## Na2PtS2 (space group Cmc21)
HSE06+D3 results
remark: with a line 85% as strong at 95 cm⁻¹
frequency of the highest-intensity Raman-active mode at the HSE06 level: 380 cm-1